Computed values

formula; space group; case; method; result
tetragonal Mg3Pd2Zn intermetallic; #123; -; r2SCAN meta-GGA; "λ at the reflectance dip 580 nm; dip reflectance 69 %"
AlN; Fm-3m; S on N's site; r2SCAN with HSE06 band edges; "charge-state transition level (1+/0) referenced to the VBM 5.51 eV; charge-state transition level (1+/0) under the CBM 0.54 eV; charge-state transition level (0/1-) referenced to the VBM 5.96 eV; charge-state transition level (0/1-) under the CBM 0.09 eV"